Computed values

| Crystal | Space group | System | Theory | Result |
|---|---|---|---|---|
| HfRhIr2 intermetallic | P4/mmm, no. 123 | - | r2SCAN meta-GGA | states at the Fermi level 0.68 per eV per atom |
| K2Os(NO)(NO2)2Cl3 | P2_1/m, no. 11 | - | HSE06 hybrid DFT | calculated band gap 3.68 eV |
| calcium cobalt palladium nitride (Ca2CoPdN) | P4/mmm, no. 123 | - | r2SCAN meta-GGA | field gradient Vzz (Ca) -4.30 ×10²¹ V/m²; field gradient's asymmetry (Ca) 0.30; quadrupole coupling size (Ca) 4.24 MHz; highest NQR line (Ca) 0.901 MHz; field gradient Vzz (Co) -0.31 ×10²¹ V/m²; field gradient's asymmetry (Co) 0.19 |
| barium strontium arsenide (BaSrAs2) | Cm, no. 8 | - | r2SCAN+rVV10 | elastic constant (C11) 82.9 GPa; elastic constant (C12) 14.3 GPa; elastic constant (C13) 29.6 GPa; elastic constant (C22) 78.6 GPa; elastic constant (C23) 24.0 GPa; elastic constant (C33) 60.9 GPa |
| cesium cadmium scandium selenide (CsCdScSe3) | P2_1/m, no. 11 | - | r2SCAN+rVV10 | field gradient Vzz (Sc) 1.16 ×10²¹ V/m²; field gradient's asymmetry (Sc) 0.78; quadrupole coupling size (Sc) 6.20 MHz; highest NQR line (Sc) 1.24 MHz |
| magnesium lanthanum tin oxide (MgLa2SnO6) | R-3, no. 148 | +2.4% [0001] uniaxial strain, lateral dimensions fixed | optPBE-vdW | lowest optical phonon at the zone centre (negative if imaginary) -47.44 cm⁻¹ |
| SrCaAg2 intermetallic | P4/mmm, no. 123 | - | r2SCAN meta-GGA | resistivity times mean free path, ρλ (along c) 11.37 10⁻¹⁶ Ω m² |
| La2Rh4Sb3As | P-4m2 | - | r2SCAN meta-GGA | field gradient Vzz (La) -1.31 ×10²¹ V/m²; field gradient's asymmetry (La) 0.33; quadrupole coupling size (La) 6.52 MHz; highest NQR line (La) 1.38 MHz; field gradient Vzz (As) -8.76 ×10²¹ V/m²; field gradient's asymmetry (As) 0.00 |
| Sc2ZrAl5 intermetallic | I4/mmm, no. 139 | (100)-oriented surface, 6.1 Å thin film | HSE06 hybrid DFT | calculated band gap 0.00 eV |
| BaBi2Mo4O16 | C2/c | neutral O vacancy, site 8f at 0.12 0.42 0.33, O-rich | r2SCAN meta-GGA | change of net moment 0.0 μB |
| C16H28Mg3N2O24 | P-1, no. 2 | - | r2SCAN+rVV10 | elastic constant (C24) -3.6 GPa; elastic constant (C25) 2.1 GPa; elastic constant (C26) 22.9 GPa; elastic constant (C34) -0.4 GPa; elastic constant (C35) 1.9 GPa; elastic constant (C36) -1.2 GPa |
| nickel zinc germanide (NiZnGe) | I4/mmm, no. 139 | - | r2SCAN meta-GGA | field gradient Vzz (Ni) -3.19 ×10²¹ V/m²; field gradient's asymmetry (Ni) 0.00; quadrupole coupling size (Ni) 12.5 MHz; highest NQR line (Ni) 6.25 MHz; field gradient Vzz (Zn) 11.1 ×10²¹ V/m²; field gradient's asymmetry (Zn) 0.75 |